Q: What does DFT (r2SCAN) give for Cu<sub>2</sub>LaSrSi<sub>2</sub> (space group P-3m1)?
A: The unit-cell volume (6 atoms) is 132.7 Å³.

Task: estimate the DFT (r2SCAN) result for IrAsO4 (space group I41md).
Answer: unit cell volume 246.4 Å³ and number of formula units Z 4